At the r2SCAN+rVV10 level, C12H16Br2N2Na2O7S2 (space group C2) shows a volume of the conventional unit cell of 942.6 Å³ and a number of formula units Z of 2.
According to r²SCAN, cubic SrF2 (space group Fm-3m) has a volume of the conventional unit cell of 194.2 Å³ and a number of formula units Z of 4.
According to r2SCAN+rVV10, Rb2Te (space group P-1) has a volume of the conventional unit cell (Z = 6) of 1105 Å³.
According to r2SCAN+U, ZrNi2O4 (space group Pc) has a volume of the conventional unit cell (70 atoms) of 730.1 Å³.
According to GGA-PBE, InPt2Fe (space group P4/mmm) has a volume of the conventional unit cell (Z = 1) of 64.00 Å³.
According to r2SCAN+U, Ti3SiO6 (space group P-1) has a volume of the conventional unit cell (20 atoms) of 215.6 Å³.
According to r2SCAN+D3(BJ), VTiTe4 (space group P2/m) has a volume of the conventional unit cell of 157.6 Å³ and a number of atoms in the cell of 6.
According to r²SCAN, ScZr4Pd5 (space group P4/mmm) has a volume of the conventional unit cell of 184.2 Å³ and a number of formula units Z of 1.